Calculated properties

With r²SCAN, we obtain for Rb2InBiI6 (R3) a volume per atom of 48.7 Å3/atom.
Calculations on a Va(Cd) center in Mg₂Cd₂TeSe₃ (C2, #5) with r2SCAN+rVV10 with HSE06 band edges yield a ZPL position for electron capture by a center of charge -1 of 0.79 eV, a reorganisation energy λ for electron capture by a centre of charge -1 of 0.41 eV, a mean phonon energy of the q → q − 1 electron-capture transition with q = -1 of 22 meV, a HR factor S, lower limit (e⁻ capture, charge state -1) of 18.6, a classical barrier for nonradiative electron capture in the -1 charge state of 0.09 eV and a free-to-bound emission peak (radiative electron capture, initial q = -1) of 0.38 eV.
With HSE06, we obtain for a neutral Va(Pd) center in MnPd₂O₆ (manganese palladium oxide) (P-31m, #162) (27-atom cell, from the pure elements) (remark: doubtful: it includes the strain energy of another functional's geometry) a formation energy of 6.76 eV.
Calculations on C₈H₂Cl₅N (P2₁/m, #11) with r2SCAN+rVV10 yield an electron effective mass m* of 3.10 m_e.